First-principles data

formula, space group, system, functional, result
rubidium terbium dysprosium oxide (Rb3TbDy2O6), C2/m, -, DFT-r2SCAN, electron DOS mass mde 1.3 mₑ; effective density of states in the conduction band at 300 K 3.8e+19 cm⁻³; energy distance from the lowest conduction band to the next 0.89 eV; hole mass 2.3 mₑ; hole DOS mass mdh 6.7 mₑ; 300 K effective density of valence-band states NV 4.3e+20 cm⁻³
LaYPd2 intermetallic, Fm-3m, same cell size and shape as LaYAg2, DFT-HSE06, calculated E_gap 0.00 eV
Sr3Pd4Sn4, C2/m, -, DFT-r2SCAN, "plasma frequency 3.77 eV; vF,rms 5.61 ×10⁵ m/s; ρλ 20.4 ×10⁻¹⁶ Ω m²; minimum plasma frequency 2.39 eV; plasma frequency along the direction where it is highest 4.58 eV; ρλ product along the best axis 14.3 ×10⁻¹⁶ Ω m²"
InSeF, C2/m, -, SG4, average ε∞ 5.487; polarization-averaged long-wavelength refractive index 2.342